{"compound": "ZnIrKH6", "space_group": "P312, No. 149", "method": "r2SCAN shifted to the HSE06 gap+SOC", "refractive index at 589 nm (E ⊥ c)": 2.03, "nc(589 nm)": 1.84}
{"compound": "AlSnIrO6", "space_group": "P-31c", "method": "r²SCAN", "largest sphere-integrated spin magnetic moment [Bohr magnetons]": 0.74}
{"compound": "AlZnPd6", "space_group": "P4/mmm, No. 123", "method": "r²SCAN", "reflectance at 450 nm [%]": 62, "reflectance at 550 nm [%]": 66, "reflectance at 633 nm [%]": 61, "reflectance at 650 nm [%]": 60}
{"compound": "ZnAuCuNb", "space_group": "P4mm, No. 99", "method": "r²SCAN", "shear elastic modulus [GPa]": 44.3, "Young's modulus E [GPa]": 121, "negative ratio of transverse to axial strain": 0.37, "crystal density [g/cm3]": 11.6, "bulk modulus (K) [GPa]": 158, "elastic anisotropy (universal index)": 2.5}
{"compound": "PdRh4Mg5", "space_group": "P4/mmm, No. 123", "method": "r²SCAN", "remark": "metallic, and in good metals electrons carry most of the heat", "ratio of bulk modulus to shear modulus": 1.95, "longitudinal elastic wave velocity (vl) [km/s]": 5.40, "shear wave velocity [km/s]": 2.98, "average speed of sound [km/s]": 3.32, "TD [K]": 401, "minimum lattice contribution to the thermal conductivity [W m-1 K-1]": 1.0}
{"compound": "Au4Se4IBr3", "space_group": "P1", "method": "r²SCAN", "minimum optical phonon frequency ω_min at the Γ point (imaginary modes negative) [cm^-1]": 15.62}
{"compound": "W2N3", "space_group": "P6_3/mmc, No. 194", "method": "HSE", "calculated band gap [eV]": 0.00}
{"compound": "Li2OHAt", "space_group": "Pnma, No. 62", "method": "r2SCAN shifted to the HSE06 gap", "direct absorption onset at α = 1 μm⁻¹ [eV]": 4.39, "calculated blueshift of the absorption onset from the bandgap [eV]": 0.06, "direct absorption onset at α = 10 μm⁻¹ [eV]": 5.06, "direct absorption coefficient at 589 nm [per μm]": 0.00, "η_max of an ideal 0.5 μm thick solar cell (direct transitions only) [%]": 0.0}
{"compound": "PtLi2K2O4", "space_group": "C2/m, No. 12", "method": "MACE-MPA-0 (machine-learned potential)", "minimum optical phonon frequency ω_min at the Γ point (imaginary modes negative) [cm^-1]": 70.16}
{"compound": "GaZnSi2P4", "space_group": "R-3m, No. 166", "method": "r2SCAN+rVV10", "formation enthalpy [eV/atom]": 0.00}
{"compound": "fibrous red P", "space_group": "P-1, No. 2", "system": "positive charge carriers (holes)", "method": "r2SCAN+SOC", "thermopower at 600 K for a doping level of 1e+18 cm⁻³ [μV K⁻¹]": 670, "thermopower at 600 K for a doping level of 1e+19 cm⁻³ [μV K⁻¹]": 473, "thermopower at 600 K for a doping level of 1e+20 cm⁻³ [μV K⁻¹]": 280, "thermopower at 600 K for a doping level of 1e+21 cm⁻³ [μV K⁻¹]": 108}
{"compound": "Cs2NaTa3O9", "space_group": "P-3m1", "method": "HISS+SOC", "calculated band gap [eV]": 3.72}